DFT (PBEsol) run on ZrTa2Ir2Ga2 in R-3m, no. 166 finished: unit cell volume (hexagonal axes) = 374.4 Å³, number of atoms in the cell = 21, volume per atom = 17.83 Å³